First-principles data

DFT (PBEsol) run on Eu2SrIrO6 (Fm-3m) finished: cell volume = 583.9 Å³, number of atoms in the cell = 40, volume per atom = 14.60 Å³
DFT (r2SCAN) run on cubic TlO4Cl (No. 216) finished: unit cell volume (Z = 4) = 430.0 Å³